Simulation summary

[r2SCAN] MnBaH9 [P63/mmc, No. 194]: vibrational free energy (50 K) = 175 meV/atom, vibrational free energy (100 K) = 173 meV/atom, vibrational free energy (200 K) = 167 meV/atom, vibrational free energy (298 K) = 156 meV/atom, vibrational free energy (600 K) = 102 meV/atom, vibrational free energy (1000 K) = -9 meV/atom
[r2SCAN+rVV10] LaPb2NaS4 [I4/mmm, No. 139]: vibrational free energy (50 K) = 24 meV/atom, vibrational free energy (100 K) = 19 meV/atom, vibrational free energy (200 K) = -5 meV/atom, vibrational free energy (298 K) = -41 meV/atom, vibrational free energy (600 K) = -193 meV/atom, vibrational free energy (1000 K) = -455 meV/atom